Calculated properties

Q: What does r2SCAN+U give for Ca2CoMoO6 (P21/c)?
A: The net magnetic moment is 0.00 μB/formula unit.

Task: estimate the r2SCAN+rVV10 result for CsYHgTe3 (Cmcm).
Answer: net magnetic moment 0.00 μB/formula unit

Q: What does r2SCAN give for Li4Cu3AcF12 (Im-3)?
A: The net magnetic moment is 2.0 μB/formula unit.

Q: What does r2SCAN give for Sr2Ti3O8 (Cmm2)?
A: The net magnetic moment is 0.00 μB/formula unit.

Task: estimate the r2SCAN result for Na3Ni2SbO6 (Fddd).
Answer: net magnetic moment 0.00 μB/formula unit

Q: What does PBEsol give for Fe3Co2Pd (P4/mmm) (remark: another spin order may be lower)?
A: The net magnetic moment is 12.09 μB/formula unit.

Q: What does r2SCAN give for HfTaMn4 (P-6m2)?
A: The net magnetic moment is 0.00 μB/formula unit.

Task: estimate the PBE+rVV10L+U result for chromium niobate (I41md) (remark: other calculations of this phase find no net moment).
Answer: net magnetic moment 3.0 μB/formula unit